When Ni₃GaSb (space group Pnma, orthorhombic) is calculated with HSE06, the calculated band-gap energy is 0.00 eV. We ran HSE06 on C₂₂H₃₆F₈I₂N₂O₂ (space group P1̄, triclinic) and found that its calculated band-gap energy is 3.05 eV. When SnSe (Pnma) is measured, the band gap is 0.9 eV (indirect). We ran HSE06+D3 on SnSe (space group R3̄m, rhombohedral) and found that its calculated band-gap energy is 0.00 eV. We ran HISS+SOC on USb₂O₆ (space group C2/m, monoclinic) and found that its calculated band-gap energy is 3.11 eV. We ran HSE06 on Na₂GeO₃ (space group Cmc2₁, orthorhombic) and found that its calculated band-gap energy is 4.97 eV. We ran HSE06 on Cs₂MnNp₂Se₆ (space group C2/m, monoclinic) and found that its calculated band-gap energy is 1.85 eV. We ran HISS on Zn₆HgSe₃Te₄ (space group R3m, rhombohedral) and found that its calculated band-gap energy is 0.94 eV. We ran N12 on Rh₂PtGa (space group P4/mmm, tetragonal) and found that its calculated band-gap energy is 0.00 eV. We ran r2SCAN on Na₂Ca₂F₇ (space group P4̄m2, tetragonal) and found that its calculated band-gap energy is 0.72 eV. When KMnPu2Se4 (space group Cmcm) is calculated with r2SCAN+rVV10, the calculated band-gap energy is 0.00 eV. We ran HSE06 on NaPbCuF₆ (space group P312, trigonal) and found that its calculated band-gap energy is 2.31 eV. When ZnNbO3F (space group C2/m) is calculated with HSE06, the calculated band-gap energy is 5.41 eV. We ran evGW0@PBEsol on ordered Sn₁.₅SiGe₀.₅N₄ (space group Cm, monoclinic) (10 GPa) and found that its calculated band-gap energy is 2.41 eV. When a 2D form of LiAlP₂S₆ (space group C2/c, monoclinic) (1 ML) is calculated with HSE06+D3, the calculated band-gap energy is 3.99 eV. We ran r2SCAN on CoNi₂As₄ (space group C2/m, monoclinic) and found that its calculated band-gap energy is 0.00 eV. In the lab, MoSe2 (P63/mmc) shows a band gap of 1.09 eV (2H, bulk). When 2H-MoSe₂ is calculated with HSE06, the calculated band-gap energy is 1.39 eV.